Within r2SCAN meta-GGA, a film of crystalline Mo₃ZrC₄ on a-ZrO₂, with 4.5 interfacial O atoms per nm² (remark: a learned potential made the glass; this method failed its lab check) is found to have an effective work function of 4.021 eV.

Within r2SCAN meta-GGA, a missing Hf atom adjacent to a Ti substitutional on Hf in o-HfO₂ (#29) (remark: Ti_Hf–v_Hf(-4) may not be converged; Ti_Hf–v_Hf can rearrange into a lower defect) is found to have a transition level above valence band (-2/-4) of 1.10 eV.

the Be₂MgN₂(0001) surface (#164) (top layer Be, then N) was studied in r2SCAN meta-GGA, where its outer atoms move out from slab middle (Be) equals -0.08 Å.

TiMnNa₂S₄ (#10) was studied in r2SCAN meta-GGA, where its magnetisation equals 0.39 T and its spin polarisation at Fermi level equals 100 %.

HfGa₃Br₇ (#8) was studied in r2SCAN+rVV10 shifted to the HSE06 gap, where its refractive index at long wavelengths equals 2.21, its electronic permittivity equals 4.87, its refractive index at 589 nm equals 2.34, its birefringence at long wavelengths equals 0.079, its birefringence at 589 nm equals 0.114 and its Abbe number equals 11.

Within r2SCAN meta-GGA, AlRa₃O₅ (#140) is found to have a field gradient Vzz (Al) of -1.15 ×10²¹ V/m², a field gradient's asymmetry (Al) of 0.00, a quadrupole coupling size (Al) of 4.06 MHz and a highest NQR line (Al) of 1.22 MHz.

KLi(NH2)2 (Pnma) was studied in r2SCAN+rVV10, where its distance to the next valence band equals 0.00 eV.

Within r2SCAN+rVV10, C₁₀H₁₂INO₆S (#1) is found to have a mean Bader basin volume (C) of 9.8 Å³, a mean Bader basin volume (H) of 5.8 Å³, a mean Bader basin volume (O) of 16.6 Å³, a mean Bader basin volume (N) of 13.5 Å³, a mean Bader basin volume (S) of 5.4 Å³ and a mean Bader basin volume (I) of 18.0 Å³.

Within GFN1-xTB (tight binding), GeSi2 (P-3m1) (at 0.5 GPa) is found to have a volume of 22.6 Å³ per atom.

ZrMgSc₁₄ (#38) was studied in r2SCAN meta-GGA, where its calculated band gap equals 0.00 eV.

Eu on Zn's site in zinc-blende ZnSe (F-43m) (in the growth that favours it most) was studied in r2SCAN with HSE06 band edges (remark: further charges may be stable), where its formation energy with Fermi level in mid gap equals 1.75 eV.

Within r2SCAN meta-GGA, In₂Ti₂N (#166) is found to have a volume of 16.5 Å³ per atom.

Within r2SCAN meta-GGA, Au₃NiLa₃ (#44) is found to have a density of 9.96 g/cm³.

InIr₄La₈ (#12) was studied in r2SCAN meta-GGA, where its states at the Fermi level equals 0.80 per eV per atom.

Cu₂Nb₂GeSi (#99) was studied in r2SCAN meta-GGA, where its quadrupole coupling size (Ge) equals 7.45 MHz, its highest NQR line (Ge) equals 1.24 MHz, its field gradient Vzz (Si) equals 0.08 ×10²¹ V/m² and its field gradient's asymmetry (Si) equals 0.00.

Ba2B5O9(OH) (P21/c) was studied in r2SCAN meta-GGA, where its calculated band gap equals 5.43 eV.

Au₈PtPd₂ (#12) was studied in r2SCAN meta-GGA, where its electrons per atom (filled shells, Pd 4d) equals 9.5, its band centre from the Fermi level (filled shells, Pd 4d) equals -2.13 eV, its electrons per atom (filled shells, Pt 5d) equals 9.2, its band centre from the Fermi level (filled shells, Pt 5d) equals -2.38 eV, its electrons per atom (filled shells, Au 5d) equals 9.7 and its band centre from the Fermi level (filled shells, Au 5d) equals -4.18 eV.

AlIr₄Sr₂Ge₃ (#115) was studied in r2SCAN meta-GGA, where its shear modulus equals 54.0 GPa, its Young's modulus equals 143 GPa, its Poisson ratio equals 0.32, its density equals 10.5 g/cm³, its hydrostatic bulk modulus equals 134 GPa and its universal anisotropy index equals 0.13.

Within r2SCAN+rVV10, MgCd2I6 (C2/m) is found to have a field gradient Vzz (Mg) of 0.06 ×10²¹ V/m², a field gradient's asymmetry (Mg) of 0.30, a quadrupole coupling size (Mg) of 0.289 MHz, a highest NQR line (Mg) of 0.085 MHz, a field gradient Vzz (Cd) of -0.23 ×10²¹ V/m² and a field gradient's asymmetry (Cd) of 0.75.

CsNaPuCl6 (P-31c) was studied in r2SCAN+rVV10, where its magnetisation equals 0.15 T.

FeCu₆GeS₈ (#216) was studied in r2SCAN meta-GGA, where its log moment slope with log volume equals 1.08 and its hydrostatic bulk modulus equals 84.8 GPa.

Within EAM (force field), TaWCo6 (P4/mmm) is found to have a shear modulus (Hill average) of 53.65 GPa, a Young's modulus (Hill average) of 148.5 GPa, an elastic constant C11 of 234.5 GPa, an elastic constant C12 of 193.4 GPa, an elastic constant C13 of 207.5 GPa and an elastic constant C33 of 232.9 GPa.

LaPtSbO6 (P312) was studied in HSE06 hybrid DFT, where its calculated smallest direct gap equals 4.235 eV.

SnAu₂Ag₅Sb (#44) was studied in PET-OMat-S (machine-learned potential), where its lowest optical phonon at the zone centre (negative if imaginary) equals 32.00 cm⁻¹.

Ir₅La₂Si₄ (#69) was studied in r2SCAN meta-GGA, where its interband ε2 (3 eV) equals 11 and its interband ε2 (5 eV) equals 8.8.

Within DFT-LDA, CuPdSrGe₂ (#119) (P = 16 GPa) is found to have a lowest optical phonon at the zone centre (negative if imaginary) of 68.18 cm⁻¹.

Within DFT (PBEsol), NiRu3Co4 (C222) (remark: without LO-TO splitting) is found to have a highest zone-center phonon of 270 cm⁻¹.

Within r2SCAN meta-GGA, Ir₂Ba₅ (#15) is found to have an elastic constant (C11) of 30.3 GPa, an elastic constant (C12) of 14.2 GPa, an elastic constant (C13) of 15.7 GPa, an elastic constant (C22) of 37.0 GPa, an elastic constant (C23) of 14.0 GPa and an elastic constant (C33) of 37.4 GPa.

Within r2SCAN+rVV10 with HSE06 band edges, Li on Cd's site in Mg2CdZnSe4 (I-42m) (remark: further charges may be stable) is found to have a transition level above valence band (0/-1) of 0.62 eV and a transition level below conduction band (0/-1) of 2.10 eV.

Np₃KO₉ (#6) was studied in r2SCAN shifted to the HSE06 gap, where its calculated onset above band gap equals 0.78 eV, its onset of direct absorption at 10 per μm equals 4.21 eV, its direct absorption at 589 nm equals 0.00 per μm and its efficiency of an ideal solar cell 0.5 μm thick by direct absorption equals 5.8 %.

Within r2SCAN meta-GGA, BaMg2AgGa (I4mm) is found to have a field gradient Vzz (Ba) of 6.38 ×10²¹ V/m², a field gradient's asymmetry (Ba) of 0.00, a quadrupole coupling size (Ba) of 36.4 MHz, a highest NQR line (Ba) of 18.2 MHz, a field gradient Vzz (Mg) of -1.17 ×10²¹ V/m² and a field gradient's asymmetry (Mg) of 0.46.

Fm-3m Li2S(111) on Fd-3m Si(111) was studied in r2SCAN+rVV10 with HSE06 band edges, where its valence offset (film less substrate) equals -0.929 eV and its conduction offset (film less substrate) equals 2.28 eV.